Calculated properties

[r²SCAN] RuSrSi₂ in P2₁/m: reflectance trough wavelength = 670 nm, dip reflectivity R_dip = 40 %